Q: What does DFT (r2SCAN) give for L12 PbPt3 (Pm-3m, cubic) (wavelength: 633, thickness: 10)?
A: The lowest of the three principal plasma energies is 2.15 eV, the ωp,mid/ωp,max (principal values) is 1, the reflectivity R(λ = 633 nm) is 59 %, the plasmonic FOM (−Re ε/Im ε) at 633 nm is 0.00, the lightness L* is 85 and the a* (redness/greenness) is -7.

Q: What does DFT (PBEsol) give for MgHgSeTe (R3m)?
A: The G_Hill is 13.62 GPa, the polycrystalline Young's modulus (Hill) is 36.87 GPa, the second-order elastic constant C11 is 69.31 GPa, the second-order elastic constant C12 is 35.72 GPa and the second-order elastic constant C13 is 27.46 GPa.